Calculated properties

Formula, Space group, Method, Result
BeCd5S4Te2, P3m1, GGA-PBEsol, cell volume V 307.1 Å³; number of formula units Z 1
La5ScO9, "P3m1, No. 156", GGA-PBE, conventional cell volume 236.3 Å³; number of formula units Z 1
holmium manganite (HoMnO3), "P6_3cm, No. 185", r2SCANh, unit cell volume 363.9 Å³; number of atoms in the cell 30
BeZn2Te3, Imm2, r2SCAN meta-GGA, cell volume V 317.6 Å³; number of formula units Z 2
Ti6AuAs2, P-62m, DFT-LDA, cell volume V 141.8 Å³; number of formula units Z 1
Al4SbN3, Cm, r2SCAN+D4, cell volume 234.5 Å³; number of formula units Z 2
Pt4InP, "P4/mmm, No. 123", r2SCAN meta-GGA, volume of the unit cell (Z = 1) 104.6 Å³
In3Ga3Se2Te4, "Cm, No. 8", r2SCAN+D3(BJ), unit cell volume 765.7 Å³; number of atoms in the cell 24